Crystal & Space group & Theory & Electronic heat capacity coefficient [mJ/(mol K²)] \\
\hline
Hf₃VTe₈ & R3̄m & PBEsol+DMFT & 46.25 \\